r2SCAN with HSE06 band edges predicts that Tb on InAs(001) (remark: this method failed a lab check: a barrier's change between two contacts on one III–V crystal; this method failed a lab check: a barrier's change between two nitrides or other such compounds on Si or Ge; 4f levels left out) has an electron barrier height of -0.689 eV and a hole barrier height of 0.938 eV.

r2SCAN with HSE06 band edges predicts that NbN/Ge(111) (remark: this method failed its lab check) has an electron barrier height of 0.58 eV and a hole barrier height of 0.07 eV.

r2SCAN+rVV10 with HSE06 band edges gives a hexagonal Pt2Si3(0001) contact on monoclinic Al2O3(100) (remark: this method failed a lab check: a barrier's change between two metals on one substrate) an electron barrier height of 2.54 eV and a hole barrier height of 4.09 eV.

r2SCAN+rVV10 with HSE06 band edges predicts that single-layer WSe2 in contact with 1T-TaS2 (remark: this method failed a lab check: a barrier's change between two contacts, against spectra) has an electron barrier height of 1.52 eV and a hole barrier height of 0.232 eV.